## Fe(110)/ZnSe(110)
r2SCAN+rVV10 results
shortest film–substrate distance: 2.44 Å
interfacial dipole: 0.866 eV